Calculated properties

DFT-r2SCAN predicts that MgPZr3 (Pm-3m, no. 221) has a unit-cell volume of 118.1 Å³ and a number of atoms in the cell of 5.
r2SCAN+U predicts that BiCoO5Pa (C2/c, no. 15) has a cell volume V of 492.8 Å³ and a number of atoms in the cell of 32.
DFT-HSE06 predicts that ordered La2Se2.5S0.5 (Pm, no. 6) has a unit-cell volume of 298.7 Å³ and a number of atoms in the cell of 10.
r2SCAN+U predicts that MgMnF5 (P21/c) has a cell volume V of 340.8 Å³ and a number of atoms in the cell of 28.
DFT-r2SCAN gives N2TiZr (R-3m, no. 166) a cell volume (hexagonal axes) of 129.5 Å³ and a number of formula units Z of 3.
DFT-HSE06 gives Pd3Ag2 (P4/mmm) a unit cell volume of 159.4 Å³ and a number of atoms in the cell of 10.
r2SCAN+rVV10 predicts that LaSe2 (Pma2, no. 28) has a volume of the unit cell of 310.3 Å³ and a number of formula units Z of 4.
HSEsol predicts that B4U (P4/mbm, no. 127) has a unit cell volume (20 atoms) of 197.0 Å³.
PET-OMat-S (machine-learned potential) gives Cu2InLuTe4 (P2/m, no. 10) a unit cell volume of 222.9 Å³ and a number of formula units Z of 1.
HSE06+D3 predicts that anatase (O2Ti) has a unit cell volume of 133.0 Å³ and a number of atoms in the cell of 12.
DFT-PBEsol predicts that AsGaO4 (C2221, no. 20) has a unit cell volume (Z = 4) of 361.0 Å³.
N12 gives Fe6GaSn (P-6m2, no. 187) a cell volume V (Z = 1) of 99.05 Å³.
DFT-PBE gives AsCl6K2Na (Fm-3m, no. 225) a volume of the conventional unit cell of 1128 Å³, a number of atoms in the cell of 40 and a volume per atom of 28.20 Å³.
LCBOP (force field) gives C (R-3, no. 148) a conventional cell volume (hexagonal axes, 24 atoms) of 138.7 Å³.
DFT-HSE06 gives Cu4O5Pd (P42/m, no. 84) a unit cell volume of 223.4 Å³ and a number of atoms in the cell of 20.
r2SCAN+rVV10 predicts that C11H16ClN5O2 (Cc, no. 9) has a volume of the conventional unit cell (Z = 4) of 1201 Å³.
PET-MAD-S 1.6 (machine-learned potential) predicts that Ga5InP7Sc (R3m, no. 160) has a unit-cell volume (hexagonal axes) of 916.1 Å³ and a number of formula units Z of 3.
DFT-HSE06 predicts that ScTa5 (C2/m) has a volume of the conventional unit cell (Z = 2) of 228.0 Å³.
DFT-r2SCAN predicts that La2MgRe3 (P63/mmc, no. 194) has a unit-cell volume (12 atoms) of 248.0 Å³ and a volume per atom of 20.67 Å³.
DFT-PBE gives B4NbW2 (Immm, no. 71) a unit-cell volume (14 atoms) of 139.3 Å³.
PBE+D3(BJ) predicts that SiSe2 (Ibam) has a unit-cell volume (Z = 4) of 323.6 Å³.
DFT-PBE gives Al8Ni7Sc6Zn8 (Fm-3m, no. 225) a unit cell volume (Z = 4) of 1761 Å³ and a volume per atom of 15.18 Å³.
DFT-PBEsol predicts that Al2CuGaLa (Fmm2, no. 42) has a unit cell volume of 377.2 Å³, a number of formula units Z of 4 and a volume per atom of 18.86 Å³.
PET-OMat-S (machine-learned potential) predicts that MgCu2TiO4 (P-6m2) has a unit cell volume (8 atoms) of 92.25 Å³.
SevenNet-l3i5 (machine-learned potential) gives Au2CuSb (Pmmm, no. 47) a unit cell volume of 85.35 Å³ and a number of formula units Z of 1.
PET-OMat-S (machine-learned potential) gives HfN6Ti3Zr2 (C2/m, no. 12) a unit cell volume (Z = 2) of 260.2 Å³.
DFT-PBEsol predicts that Pt3Ru (Pm-3m, no. 221) has a unit cell volume (4 atoms) of 58.30 Å³.
rev-vdW-DF2 predicts that TiSe2 (P63mc) has a cell volume V of 131.3 Å³ and a number of atoms in the cell of 6.
DFT-PBEsol gives ordered Cd0.2Hg0.4Zn0.4Te (R3m, no. 160) a unit-cell volume (hexagonal axes, 60 atoms) of 1910 Å³.
DFT-HSE06 predicts that GaAl4AsSb4 (Imm2) has a volume of the unit cell (20 atoms) of 559.1 Å³.
r2SCAN+U gives LuMnO3 (Pnma, no. 62) a conventional cell volume (Z = 4) of 220.2 Å³ and a volume per atom of 11.01 Å³.
r2SCAN+rVV10 gives CIrNa2 (P-3m1, no. 164) a volume of the unit cell of 72.60 Å³ and a number of atoms in the cell of 4.